SevenNet-0 (machine-learned potential) gives cubic Rb2HfI6 a cell volume V (Z = 4) of 1648 Å³.